Computed values

Cd3MgSe4 (P-43m, cubic); GGA-PBEsol; cell volume V: 220.2 Å³; number of formula units Z: 1
Y2Zn2Te (P-6m2, hexagonal); LDA; unit cell volume (5 atoms): 113.9 Å³